DFT results

a-Ge–Se–S (9 at.% Ge, 81 at.% Se and 10 at.% S) by r²SCAN+rVV10 (remark: a learned potential made the glass) => average Ge Born effective charge Z* 2.40 e, average S Born effective charge Z* -0.75 e, average Se Born effective charge Z* -0.18 e
a-Ge–Sb–S (31 at.% Ge, 33 at.% Sb and 36 at.% S) by r²SCAN+rVV10 (remark: a learned potential made the glass) => average Ge Born effective charge Z* 1.73 e, average S Born effective charge Z* -2.40 e, average Sb Born effective charge Z* 0.96 e
a-TaTiOx (Ta:Ti = 80:20) by r²SCAN+rVV10 (remark: a learned potential made the glass) => average O Born effective charge Z* -2.54 e, average Ta Born effective charge Z* 6.33 e, average Ti Born effective charge Z* 5.12 e
amorphous Zr48Al31Hf21 oxynitride with 29% N by r²SCAN+rVV10 (remark: a learned potential made the glass) => average Al Born effective charge Z* 2.99 e, average Hf Born effective charge Z* 4.80 e, average N Born effective charge Z* -3.09 e, average O Born effective charge Z* -2.50 e, average Zr Born effective charge Z* 4.93 e
a-AlMgSiOx (Al:Mg:Si = 80:15:5) by r²SCAN+rVV10 (remark: a learned potential made the glass) => average Al Born effective charge Z* 2.71 e, average Mg Born effective charge Z* 2.03 e, average O Born effective charge Z* -1.81 e, average Si Born effective charge Z* 3.11 e
a-Al0.65Si0.19La0.16Ox by r²SCAN+rVV10 (remark: a learned potential made the glass) => average Al Born effective charge Z* 2.75 e, average La Born effective charge Z* 3.93 e, average O Born effective charge Z* -1.90 e, average Si Born effective charge Z* 3.20 e
a-In0.56Sn0.37Ge0.07Ox by r²SCAN+rVV10 (remark: a learned potential made the glass) => average Ge Born effective charge Z* 3.68 e, average In Born effective charge Z* 3.33 e, average O Born effective charge Z* -2.10 e, average Sn Born effective charge Z* 4.03 e
a-Hf0.67Al0.33Ox by r²SCAN+rVV10 (remark: a learned potential made the glass) => average Al Born effective charge Z* 3.02 e, average Hf Born effective charge Z* 4.81 e, average O Born effective charge Z* -2.29 e